Calculated properties

Crystal; Symmetry; Method; Result
Ni2Pd4Zn5Sb2; No. 166; r2SCAN; "volume of the conventional unit cell (hexagonal axes) 633.4 Å³; number of atoms in the cell 39"
KGdPd6; Fm-3m; r2SCAN; volume of the conventional unit cell (Z = 4) 565.4 Å³
Y4Ag2ZnGa; No. 166; r2SCAN; "volume of the conventional unit cell (hexagonal axes) 561.9 Å³; number of atoms in the cell 24"
ZnPtTeO6; No. 150; r2SCAN; "volume of the conventional unit cell 298.9 Å³; number of atoms in the cell 27"
CaCd; No. 62; HSE06; volume of the conventional unit cell (8 atoms) 246.3 Å³
NbSiSb; No. 129; r2SCAN; "volume of the conventional unit cell 109.9 Å³; number of atoms in the cell 6; volume per atom 18.31 Å³"
CdBe4SSe4; No. 160; PBEsol; "volume of the conventional unit cell (hexagonal axes) 548.9 Å³; number of formula units Z 3; volume per atom 18.30 Å³"
KYS2; No. 166; PBEsol; "volume of the conventional unit cell (hexagonal axes) 300.4 Å³; number of atoms in the cell 12"